{"compound": "triclinic Mo2W9Si16", "space_group": "#1", "system": "far pair", "method": "TM", "calculated HOMO-LUMO gap [eV]": 0.000}
{"compound": "tetragonal MnNaP", "space_group": "#129", "system": "at 600 K", "method": "r2SCAN", "cutoff frequency for 50% of the phonon heat transport [cm⁻¹]": 70, "cutoff frequency for 90% of the phonon heat transport [cm⁻¹]": 153}
{"compound": "SrF2(110)/orthorhombic SrZrO3(001)", "method": "r2SCAN+rVV10 with HSE06 band edges", "valence-band edge of the film above that of the substrate [eV]": -3.37, "conduction-band edge of the film above that of the substrate [eV]": 0.394}
{"compound": "rhombohedral PtMn3S8", "space_group": "#166", "system": "ultrathin sheet, 2 layers", "method": "HSE06", "magnetic moment [μ_B/atom]": 0.75}
{"compound": "monoclinic C2H9BKN", "space_group": "#14", "method": "r2SCAN+rVV10", "electron effective mass m_e* at 8° from the (001) normal [m0]": 0.60, "electron effective mass along [010] [m0]": 0.71, "electron effective mass in a direction tilted 8 degrees from the a axis [m0]": 1.8}
{"compound": "ScMg2Ag6", "space_group": "C2/c", "method": "r2SCAN", "abs(C_Q) for Mg [MHz]": 1.32, "highest nuclear quadrupole resonance frequency of magnesium [MHz]": 0.370}
{"compound": "cubic MnTl2F6", "space_group": "#225", "method": "r2SCAN+U shifted to the HSE06 gap", "direct absorption onset at α = 10 μm⁻¹ [eV]": 4.66, "α at 589 nm (direct transitions only) [per μm]": 0.00, "ideal solar cell efficiency for a 0.5 μm thick absorber with direct absorption only [%]": 0.0}
{"compound": "tetragonal Sc3Ba4O10", "space_group": "#139", "method": "r2SCAN", "remark": "has imaginary modes", "phonon ω_min (imaginary modes negative) [cm⁻¹]": -88}
{"compound": "monoclinic Ru2BaO8", "space_group": "#12", "method": "r2SCAN", "density of states at the Fermi energy [per eV per atom]": 0.57}
{"compound": "monoclinic Zn8Au3Sr3", "space_group": "#12", "method": "r2SCAN", "free-carrier plasma energy without interband screening [eV]": 4.36, "minimum principal-axis bare plasma energy ħω_p,min [eV]": 3.82, "first (lowest) plasmon energy [eV]": 10.98, "−Re(ε)/Im(ε) at a wavelength of 633 nm": 0.87, "α_s (opaque sample) [%]": 30, "visible light transmittance of a 10 nm film [%]": 29}
{"compound": "Ga2SiTe", "space_group": "I-42d", "system": "temperature: 300", "method": "Boltzmann equation in r2SCAN+rVV10", "average lattice thermal conductivity at room temperature (r2SCAN+rVV10) [W/(m·K)]": 12.2, "lattice contribution to the thermal conductivity along the least conducting axis at room temperature, calculated by solving the BTE with the r²SCAN functional [W/(m·K)]": 11.10, "anisotropy factor κ_lat(max)/κ_lat(min) at room temperature from the BTE with the r2SCAN meta-GGA": 1.14, "mean relative phonon linewidth at room temperature (BTE, r2SCAN) [%]": 0.58, "wave-like tunneling fraction of the lattice thermal conductivity at room temperature from the Boltzmann transport equation with r2SCAN [%]": 0.84}
{"compound": "tetragonal Al2CO", "space_group": "#115", "system": "-1% biaxial strain in the (001) plane", "method": "PBEsol", "lowest zone-center optical phonon frequency (negative if imaginary) [cm⁻¹]": 295.5, "average κ_L at room temperature [W/(m·K)]": 56.29, "κ_L (⊥ c, 300 K) [W/(m·K)]": 62.93, "c-axis lattice thermal conductivity at room temperature [W/(m·K)]": 43.01, "average lattice thermal conductivity of the isotopically pure crystal at room temperature [W/(m·K)]": 56.41}
{"compound": "Mo16S31", "space_group": "R3m", "system": "(01-15) surface", "method": "r2SCAN+rVV10", "remark": "may be polar", "surface formation energy [J/m2]": 0.75}
{"compound": "trigonal Au2Pt7", "space_group": "#162", "method": "r2SCAN+rVV10", "mean atomic volume [A^3/atom]": 15.5}
{"compound": "monoclinic NbLaCa2O6", "space_group": "#12", "method": "sX-LDA", "calculated minimum direct band gap [eV]": 4.564}
{"compound": "tetragonal Pt4Ta3", "space_group": "#139", "method": "r2SCAN", "CIE L*": 76, "a* (CIELAB colour)": -2, "yellowness (b*)": -5, "C*": 6}
{"compound": "cotunnite-type CaF2", "method": "r2SCAN", "bulk modulus [GPa]": 85, "experimental value": "bulk modulus = 74.5 GPa (PbCl2 type)"}
{"compound": "triclinic C4H7K3O12P2", "space_group": "#2", "method": "r2SCAN+rVV10", "energy spacing of the two uppermost valence bands [eV]": 0.00}
{"compound": "LiBr(100)/Bi2Te3(0001)", "method": "r2SCAN+rVV10 with HSE06 band edges", "valence-band edge of the film above that of the substrate [eV]": -1.52, "conduction-band edge of the film above that of the substrate [eV]": 4.35}
{"compound": "tetragonal MgRb3Cl5", "space_group": "#140", "method": "r2SCAN+rVV10", "average atomic basin volume of rubidium from Bader analysis [Å^3]": 27.5, "average atomic basin volume of magnesium from Bader analysis [Å^3]": 5.8, "average atomic basin volume of chlorine from Bader analysis [Å^3]": 36.1}
{"compound": "monoclinic Mg6SSe2Te3", "space_group": "#6", "system": "-2.4% biaxial strain in the (100) plane", "method": "r2SCAN", "total (electronic + ionic) dielectric constant": 7.0}
{"compound": "Se2O5", "space_group": "P21/c", "method": "r2SCAN+rVV10 and r2SCAN", "Froehlich coupling parameter of the electron polaron": 4.27, "conduction-band polaron binding energy [meV]": 248, "Frohlich coupling strength for holes": 4.50, "hole polaron binding energy [meV]": 265, "polaronic hole mass [m0]": 8.5, "mean longitudinal optical phonon energy [meV]": 56}
{"compound": "double perovskite YBa2SbO6", "method": "SCAN+rVV10", "ΔH_f [eV atom⁻¹]": -3.08}
{"compound": "cubic ordered LiBa0.5Sr0.5H3", "space_group": "#225", "method": "r2SCAN shifted to the HSE06 gap", "direct absorption onset at α = 10 μm⁻¹ [eV]": 4.53, "α at 589 nm (direct transitions only) [per μm]": 0.00, "ideal solar cell efficiency for a 0.5 μm thick absorber with direct absorption only [%]": 0.4}
{"compound": "rhombohedral AuBiPbS3", "space_group": "#160", "method": "HSE06 with spin-orbit coupling", "proportion of conduction band edge spin polarization along one axis, HSE06 hybrid functional [%]": 50, "conduction-band-edge spin splitting calculated with HSE06 [meV]": 3, "HSE06+SOC band gap [eV]": 0.72, "HSE06 spin splitting at the valence band maximum [meV]": 78, "HSE06 k-linear spin-splitting coefficient at the CBM [eV Å]": 0.28, "overall uniaxial spin fraction at the conduction band minimum in HSE06 [%]": 50}
{"compound": "ThCr2Si2-type Ni2SmAs2", "method": "r2SCAN", "free-carrier plasma energy without interband screening [eV]": 4.43, "minimum principal-axis bare plasma energy ħω_p,min [eV]": 4.17, "first (lowest) plasmon energy [eV]": 17.37, "−Re(ε)/Im(ε) at a wavelength of 633 nm": 0.07, "α_s (opaque sample) [%]": 45, "visible light transmittance of a 10 nm film [%]": 33}
{"compound": "Ru(10-11)/AlN(11-20) Schottky contact", "method": "r2SCAN+rVV10 with HSE06 band edges", "remark": "this method failed a lab check: a barrier's change between two metals on one substrate", "n-type SBH [eV]": 2.96, "p-type SBH [eV]": 2.68}
{"compound": "orthorhombic GdLa7O12", "space_group": "#24", "system": "at 600 K", "method": "r2SCAN", "κ_L along a [W/(m·K)]": 3.2, "LTC along the b-axis [W/(m·K)]": 3.1, "κ_L along c [W/(m·K)]": 3.1}
{"compound": "tetragonal Pt14PdMg", "space_group": "#123", "method": "r2SCAN", "density of states at the Fermi energy [per eV per atom]": 1.47}
{"compound": "monoclinic C6H6CuN2O4", "space_group": "#15", "method": "r2SCAN+rVV10", "electron effective mass along [010] [m0]": 46, "m_e* (3° from [001]) [m0]": 48}
{"compound": "rhombohedral SrPdS2O8", "space_group": "#148", "method": "r2SCAN", "energy separation to the next valence band of the same spin [eV]": 0.09}
{"compound": "triclinic Te3SeO8", "space_group": "#2", "system": "S on the O site (SO), site 2i at 0.32 0.36 0.07", "method": "r2SCAN+rVV10 with HSE06 band edges", "remark": "further charges may be stable", "(+4/+3) level relative to the valence band maximum [eV]": 1.19, "(+4/+3) level's depth below the conduction band minimum [eV]": 2.77, "(+3/0) level relative to the valence band maximum [eV]": 1.24, "(+3/0) level's depth below the conduction band minimum [eV]": 2.72, "(0/−2) level relative to the valence band maximum [eV]": 2.61, "(0/−2) level's depth below the conduction band minimum [eV]": 1.36}